Computed values

With vdW-DF-cx, we obtain for Ti₃Se₃S₂Te in Cm, #8 (remark: doubtful: it includes the strain energy of another functional's geometry) an energy of mixing from Ti3S5Te and Ti3Se5Te in the P31m structure of -4.032 meV/atom.